MACE-MPA-0 (machine-learned potential) run on Pb2MgSn3Se6 (space group C2/m) finished: lowest ω_opt(Γ) (< 0 if imaginary) = -37.57 cm-1
PET-OMAD-S (machine-learned potential) run on BiTeS (space group C2/m), +1.2% uniaxial strain along [010] finished: lowest ω_opt(Γ) (< 0 if imaginary) = 33.71 cm-1
AM05 run on rubidium beryllium antimonide RbBeSb (space group P-6m2) finished: lowest ω_opt(Γ) (< 0 if imaginary) = 67.21 cm-1
MACE-MPA-0 (machine-learned potential) run on AlB6N4P3 (space group R3m), +1.5% biaxial strain in the (0001) plane finished: lowest ω_opt(Γ) (< 0 if imaginary) = 85.33 cm-1
GGA-PBEsol run on In4NP2Sb (space group P-4m2) finished: lowest ω_opt(Γ) (< 0 if imaginary) = 33.43 cm-1
HSE06 hybrid DFT run on Nb-Pt compound NbPt (space group Amm2) finished: lowest ω_opt(Γ) (< 0 if imaginary) = 78.66 cm-1
r2SCAN meta-GGA run on Ni2CuAl3 (space group Cmmm), at 10 GPa finished: lowest ω_opt(Γ) (< 0 if imaginary) = 97.27 cm-1
HSE06 hybrid DFT run on ZnPb3S4 (space group C2/m) (remark: doubtful: it relaxed to a cell whose proportions differ from the given one's by over 8%) finished: lowest ω_opt(Γ) (< 0 if imaginary) = -56.19 cm-1
GGA-PBEsol run on potassium lithium iodide K3Li2I5 (space group Imm2) finished: lowest ω_opt(Γ) (< 0 if imaginary) = 30.51 cm-1, average high-frequency dielectric constant = 3.092, n_avg (long-wavelength limit, mean over directions) = 1.758
GGA-PBEsol run on silver bismuth gallium sulfide Ag2BiGaS4 (space group I-4), on the lattice of Ag2BiGaSe4 finished: lowest ω_opt(Γ) (< 0 if imaginary) = 33.55 cm-1, average high-frequency dielectric constant = 8.030, n_avg (long-wavelength limit, mean over directions) = 2.834, double refraction (n_e − n_o) = 0.101
rVV10 run on C2N2 (space group Pbca) finished: lowest ω_opt(Γ) (< 0 if imaginary) = 45.25 cm-1
PET-MAD-S 1.6+D3(BJ) (machine-learned potential) run on B5N4As (space group I-4) finished: lowest ω_opt(Γ) (< 0 if imaginary) = 391.4 cm-1, average lattice thermal conductivity at 300 K = 71.45 W/m·K, κ_ph(300 K) perpendicular to the c axis = 70.82 W/m·K, κ_ph ∥ c at 300 K = 72.71 W/m·K, mean κ_lat of the monoisotopic crystal at T = 300 K = 75.23 W/m·K
PET-OMAD-S (machine-learned potential) run on HfNbC (space group R3m) finished: lowest ω_opt(Γ) (< 0 if imaginary) = 154.8 cm-1
PET-OMAD-S (machine-learned potential) run on magnesium cadmium zinc telluride Mg3Cd2ZnTe6 (space group P-4m2) finished: lowest ω_opt(Γ) (< 0 if imaginary) = 25.49 cm-1
GGA-PBEsol run on rubidium gold bromide Rb2AuBr (space group R-3m) finished: lowest ω_opt(Γ) (< 0 if imaginary) = 46.97 cm-1, average high-frequency dielectric constant = 3.191, n_avg (long-wavelength limit, mean over directions) = 1.786, double refraction (n_e − n_o) = -0.037
GGA-PBEsol run on barium iron gold nitride Ba2FeAuN (space group P4/mmm) finished: lowest ω_opt(Γ) (< 0 if imaginary) = 32.65 cm-1
r2SCAN+D3(BJ) run on beryllium selenide BeSe (space group P4/nmm), -1% uniaxial strain along [100] finished: lowest ω_opt(Γ) (< 0 if imaginary) = 138.3 cm-1
rVV10 run on Pt5Se6Te4 (space group P3m1), +1.5% uniaxial strain along [11-20] finished: lowest ω_opt(Γ) (< 0 if imaginary) = 20.02 cm-1
PET-OMat-S (machine-learned potential) run on AgAlSeTe (space group I212121) finished: lowest ω_opt(Γ) (< 0 if imaginary) = 24.41 cm-1, average lattice thermal conductivity at 300 K = 0.624 W/m·K, mean κ_lat of the monoisotopic crystal at T = 300 K = 0.625 W/m·K
PET-OMat-S (machine-learned potential) run on Ba2MnZn2Sb2O2 (space group I4/mmm) finished: lowest ω_opt(Γ) (< 0 if imaginary) = 43.10 cm-1
MACE-MPA-0 (machine-learned potential) run on Ta-Zr-Mo compound TaZrMo4 (space group F-43m) finished: lowest ω_opt(Γ) (< 0 if imaginary) = 111.6 cm-1
GGA-PBEsol run on Ga2NSb (space group Pmc21), at 4 GPa finished: lowest ω_opt(Γ) (< 0 if imaginary) = 26.93 cm-1
r2SCAN meta-GGA run on CuSnAsSe (space group R3m), on the lattice of CuGeAsSe finished: lowest ω_opt(Γ) (< 0 if imaginary) = 29.28 cm-1
GGA-PBEsol run on RbKAu2Se2 (space group P-3m1) finished: lowest ω_opt(Γ) (< 0 if imaginary) = 33.17 cm-1